Simulation summary

CuF₄Li₂ (#7) was studied in DFT-r2SCAN, where its total moment μ_tot equals 0.00 μB per formula unit. Al₃Sc₃Zn (#44) was studied in DFT-r2SCAN, where its total moment μ_tot equals 0.89 μB per formula unit.